With r2SCAN+rVV10, we obtain for Tl5Te2Br (I4/mcm) a magnetic moment of 0.00 μB/formula unit.
Calculations on CaIn (Pm-3m) with r²SCAN yield a net moment of 0.00 μB/formula unit.
With r²SCAN, we obtain for Ba$_3$Ag$_2$Sc$_2$O$_5$Te$_2$ (I4/mmm) a magnetic moment of 0.00 μB/formula unit.
With optB86b-vdW, we obtain for 1T-vanadium(IV) selenide (P-3m1) a net magnetic moment of 0.59 μB per formula unit.